r²SCAN run on Ca2Zn3In in Cm finished: elastic constant (C46) = 6.4 GPa
r²SCAN run on BaLa4Mg5 in P4/mmm finished: elastic constant (C11) = 39.9 GPa, elastic constant (C12) = 23.0 GPa, elastic constant (C13) = 24.1 GPa, elastic constant (C33) = 37.0 GPa, elastic constant (C44) = 29.7 GPa, elastic constant (C66) = 32.9 GPa
r²SCAN run on Mg2Zn2Ga3 in C2/m finished: elastic constant (C46) = -6.4 GPa
r²SCAN run on CaMnGa4 in Pmma finished: elastic constant (C44) = 46.0 GPa, elastic constant (C55) = 36.4 GPa, elastic constant (C66) = 47.0 GPa
r²SCAN run on EuMn2P2 in P-3m1 finished: elastic constant (C11) = 122 GPa, elastic constant (C12) = 32.2 GPa, elastic constant (C13) = 27.4 GPa, elastic constant (C33) = 129 GPa, elastic constant (C44) = 57.1 GPa, elastic constant (C14) = 10.6 GPa
r²SCAN run on Ca2MgAl2Si3O12 in P1 finished: elastic constant (C11) = 259 GPa, elastic constant (C12) = 72.5 GPa, elastic constant (C13) = 75.0 GPa, elastic constant (C22) = 255 GPa, elastic constant (C23) = 76.3 GPa, elastic constant (C33) = 268 GPa
r²SCAN run on Ba4Au3Si20 in Pm-3n finished: elastic constant (C11) = 140 GPa, elastic constant (C12) = 58.1 GPa, elastic constant (C44) = 47.1 GPa
r²SCAN run on CdP4O11 in P-1 finished: elastic constant (C45) = -0.6 GPa, elastic constant (C46) = 0.4 GPa, elastic constant (C56) = 2.4 GPa